First-principles data

At the r²SCAN+rVV10 level, monoclinic LaCa2LiTe4 (space group P2/m, No. 10) shows an occupied Te 5p band center relative to the valence band maximum of -1.63 eV.